Calculations on Hf2AuZn [P4/mmm] with r2SCAN meta-GGA yield a magnetic moment of 0.30 μB/atom.